Calculated properties

Calculations on interstitial nitrogen diffusion in lanthanum oxide La<sub>2</sub>O<sub>3</sub> (hexagonal, 3- charge state) with RPA+ on r²SCAN's orbitals (remark: this method missed its lab check) yield a barrier height for (0 0 1) in-plane migration of 1.48 eV. With r²SCAN, we obtain for the cesium yttrium cadmium fluoride CsYCdF<sub>6</sub> [Imma, #74] an energy separation between the two highest valence bands of 0.54 eV. Calculations on Al<sub>4</sub>AsB<sub>2</sub>P<sub>5</sub> [P3m1, #156] with r²SCAN (remark: doubtful) yield a total (electronic + ionic) dielectric constant of 10.1. With the RPA on formation and cohesion (on r²SCAN's orbitals), we obtain for Cs2ZrF6 [P-3m1] (remark: from hcp Zr) an ACFDT-RPA formation energy of -3.60 eV atom⁻¹. With r²SCAN, we obtain for the barium zinc americium oxide Ba<sub>2</sub>ZnAmO<sub>6</sub> [Fm-3m, #225] a net spin moment of 0.00 Bohr magnetons per atom. With r²SCAN+rVV10, we obtain for AlGaAs<sub>2</sub> (112) [zincblende (110)] covered by BeTe (110), lattice match 4 (remark: this method missed its lab check) a VBO (film − the substrate) of -0.02 eV and a CBO (film − the substrate) of 0.64 eV. Calculations on Zr3InN [R-3c] with r²SCAN yield an average interband ε₂ between 800 and 2500 nm of 35. With r²SCAN+rVV10, we obtain for Ca<sub>3</sub>PSb [P2<sub>1</sub>/c, #14] a ΔE<sub>f</sub> of -1.26 eV atom⁻¹.